Simulation summary

* orthorhombic CuLaO3 [Imma], Zn dopant on a Cu site (Zn_Cu), 1 in 8: r2SCAN+rVV10 density of states within about 0.4 eV of the Fermi level 0.232 states/eV per atom
* orthorhombic AsHf2Rh5 [Pbam]: DFT (r2SCAN) electrons per atom (filled shells, As 4p) 3.4, band centre from the Fermi level (filled shells, As 4p) -5.34 eV
* cubic AgS8Sc5 [F-43m]: DFT (r2SCAN) electronic permittivity 6.62, ionic permittivity 7.23, refractive index 2.57, birefringence 0.000, reflectance below the gap 0.194, electronic polarisability 48.1 Å³ per formula unit
* tetragonal Br7Mg2Rb2Tl [I4/mmm]: r2SCAN+rVV10 shifted to the HSE06 gap refractive index at long wavelengths 1.83, electronic permittivity 3.36, refractive index at 589 nm 1.88, birefringence at long wavelengths 0.001, birefringence at 589 nm 0.002, Abbe number 28
* orthorhombic Al5Ru6W(021) slab [Cmmm], terminated by half a plane of Al over Ru, Al, Ru, Al, Ru and W: DFT (r2SCAN) work function 4.61 eV
* amorphous Ta2O5-SiO2-HfO2 (molar ratio 28.2:47.4:24.4): r2SCAN+rVV10 (remark: a learned potential made the glass; this method failed its lab check; its conductivities tend to be low) Allen-Feldman thermal conductivity (600 K) 0.726 W/(m K)
* orthorhombic CaRuZn(101) slab [Imma], terminated by Ca over Ru: DFT (r2SCAN) work function 3.03 eV
* cubic CeI6LiRb2 [Fm-3m]: r2SCAN+U shifted to the HSE06 gap refractive index at long wavelengths 1.78, electronic permittivity 3.17, refractive index at 589 nm 1.82, Abbe number 30, onset of direct absorption at 1 per μm 4.56 eV, computed onset above band gap 0.52 eV
* triclinic Br10NiY6 [P-1]: r2SCAN+rVV10 energy above hull 0.0 meV/atom, cohesive energy 4.49 eV/atom, density 4.50 g/cm³
* orthorhombic Ca2Fe7MnO24Sr6 [Cmm2]: r2SCAN+U states at the Fermi level per eV per atom of its element (Sr 4d) 0.002, states at the Fermi level per eV per atom of its element (Ca 3d) 0.002, states at the Fermi level per eV per atom of its element (Mn 3d) 0.056, states at the Fermi level per eV per atom of its element (Fe 3d) 0.10, states at the Fermi level per eV per atom of its element (O 2p) 0.14
* a-Sn0.9Ta0.1O2.05–gallium nitride interface: r2SCAN with hybrid band edges (remark: a learned potential made the glass) hole barrier 1.086 eV
* tetragonal CuOPbTe [P4/nmm]: DFT (r2SCAN) least plasma energy over polarisations 1.74 eV, ratio of the second-greatest to the greatest of the three principal plasma energies 1, share of sunlight that a flat surface absorbs 64 %, transmittance of daylight through a film 200 nm thick 16 %, plasmonic quality −ε1/ε2 at 555 nm 0.00, reflectance at 555 nm 10 %
* Mg2TiO4 [P4122], neutral Mg vacancy, site 4a at 0 0.25 0, Mg-rich: DFT (r2SCAN) defect formation energy 9.33 eV
* monoclinic Li2O3Zr [C2/c], conduction electrons: HSE06 + spin-orbit coupling Seebeck coefficient at 300 K (doping 1e+18 per cm³) -477 μV/K, Seebeck coefficient at 300 K (doping 1e+19 per cm³) -282 μV/K, Seebeck coefficient at 300 K (doping 1e+20 per cm³) -114 μV/K, Seebeck coefficient at 300 K (doping 1e+21 per cm³) -54 μV/K
* tetragonal CdHg2(001) slab [I4/mmm], terminated by Hg over Cd: DFT (r2SCAN) work function 4.53 eV
* luzonite Ga0.75Al0.25As, Ga-on-Al antisite (Ga_Al), in the growth that favours it most: r2SCAN with HSE06 band edges formation energy with Fermi level at valence band top (charge 0) -0.03 eV
* orthorhombic AlP3Si [Pnma], at 600 K: DFT (r2SCAN) lattice thermal conductivity within one 100 nm grain (a) 4.1 W/(m K), lattice thermal conductivity within one 100 nm grain (b) 4.0 W/(m K), lattice thermal conductivity within one 100 nm grain (c) 3.3 W/(m K)
* orthorhombic GaPt2Sn [Pnma]: DFT (r2SCAN) states at Fermi level with spin-orbit coupling 0.36 per eV per atom
* tetragonal Pd6SbY [P4/mmm]: optPBE-vdW volume 17.3 Å³ per atom
* ferroelectric LiNbO3, Ce dopant on a Li site (Ce_Li): r2SCAN with HSE06 band edges (remark: further charges may be stable) zero phonon line (hole capture at charge +2) 3.17 eV, relaxation energy (hole capture at charge +2) 0.82 eV, mean phonon energy (hole capture at charge +2) 68 meV, lower bound on the Huang Rhys factor (hole capture at charge +2) 12.1, classical barrier to nonradiative capture (hole capture at charge +2) 1.68 eV, emission peak if radiative (hole capture at charge +2) 2.35 eV
* tetragonal AmMo2O8Tl [P4/nnc]: DFT (r2SCAN) volume 15.8 Å³ per atom
* monoclinic CdO9Sr3Ta2 [C2]: r2SCAN + spin-orbit coupling valence spin splitting 39 meV, conduction split off energy 0.34 eV, conduction spin splitting 33 meV, conduction spin splitting coefficient α 0.29 eV Å
* EuH2 [P63/mmc]: DFT (r2SCAN) plasma frequency 1.05 eV, rms Fermi velocity 2.87 ×10⁵ m/s, resistivity times mean free path 130 ×10⁻¹⁶ Ω m², lowest plasma frequency 0.81 eV, highest plasma frequency 1.16 eV, resistivity times mean free path along best axis 111 ×10⁻¹⁶ Ω m²
* NiW0.875Mo0.125O4 [P2/c], random alloy: r2SCAN+U mean sizes of spin moments in atomic spheres (Ni) 1.70 μB